At the r²SCAN level, Hf1 Zr7 (P6̄m2) shows a magnetic moment of 0.00 μB/formula unit.

At the r2SCAN+rVV10 level, B1 O4 V1 (I4̄) shows a magnetic moment of 0.00 μB/formula unit.